Computed values

formula, space group, case, theory, result
SrAl4, No. 139, -, r2SCAN, solar absorptance of a flat surface 40 %; plasmonic quality factor −ε1/ε2 at 633 nm 0.00; reflectance (633 nm) 59 %; visible light transmission (VLT) at 10 nm film thickness 13 %
LuRuCdH6, F-43m, -, r2SCAN, average volume per atom 9 Å3/atom
Li2FeO3, P-1, -, r²SCAN+U, calculated density 3.81 g/cm3; ΔE vs. competing phases -2 meV atom⁻¹
LaZn, No. 221, at a pressure of 4 GPa, LDA, density of electronic states g(E) within roughly 0.2 eV on either side of the Fermi level 0.925 states/eV per atom; Fermi velocity averaged over the Fermi surface 4.911 10⁵ m/s